First-principles data

compound, symmetry, system, method, remark, result
V7Si, I4/mmm, -, r²SCAN, -, bulk modulus 198 GPa
TeO3, R32, carriers: electrons, HSE06, -, "least vertical distance from the electrons' band to the next, near its edge, in HSE06, up to 5 eV 0.81 eV"
Mo0.5W0.5Se2/WTe2 vdW heterojunction, -, -, r²SCAN+rVV10 with HSE06 band edges, -, electron barrier from the lower sheet into the upper -0.0793 eV
Hf2TaNbGe2, Immm, +3% shear strain between [001] and [010], PBEsol, -, lowest optical phonon at the zone centre (negative if imaginary) 89.96 cm⁻¹
Sr6AlIr2O12, C2/m, at 600 K, r²SCAN, -, median free path (heat carriers) 16 nm; median speed (heat carriers) 3.1 km/s; median lifetime (heat carriers) 4.1 ps
Ti6ZnSb, P-6m2, -, r²SCAN, -, resistivity times mean free path along worst axis 46.0 ×10⁻¹⁶ Ω m²
ZrAu, P4/mmm, -, r²SCAN, -, states at the Fermi level per eV per atom of its element (Zr 4d) 1.21; states at the Fermi level per eV per atom of its element (Au 5d) 0.14
TiIrZn, P-3m1, -, r²SCAN, "metallic, and in good metals electrons carry most of the heat", bulk over shear modulus 3.21; longitudinal sound speed 4.85 km/s; transverse sound speed 2.28 km/s; mean sound speed 2.56 km/s; Debye temperature 313 K; minimum lattice thermal conductivity 0.88 W/(m K)